Simulation summary

BiPb2Eu (P4/mmm), 151Eu Mössbauer spectrum | r2SCAN+rVV10 | europium isomer shift referenced to EuF3 -10.2 mm/s | signed quadrupole coupling constant (QCC) of Eu 4.44 mm/s | V_zz at the Eu nucleus 3.53 ×10²¹ V/m² | Eu quadrupolar asymmetry parameter η_Q 0.00
EuICl (Pnma), 151Eu Mössbauer spectrum | r2SCAN+rVV10 | europium isomer shift referenced to EuF3 -14.5 mm/s | signed quadrupole coupling constant (QCC) of Eu 3.50 mm/s | V_zz at the Eu nucleus 2.79 ×10²¹ V/m² | Eu quadrupolar asymmetry parameter η_Q 0.11
EuCsCl3 (Pm-3m), 151Eu Mössbauer spectrum | r2SCAN+rVV10 | europium isomer shift referenced to EuF3 -13.1 mm/s | signed quadrupole coupling constant (QCC) of Eu 0.00 mm/s
EuScB2O6 (R-3), 151Eu Mössbauer spectrum | r2SCAN | europium isomer shift referenced to EuF3 1.2 mm/s